r2SCAN+rVV10 run on a-Sn0.74In0.15Zn0.11O1.81 (remark: a learned potential made the glass) finished: vibrational entropy at 300 K = 2.44 k_B per atom, zero-point energy = 66.8 meV/atom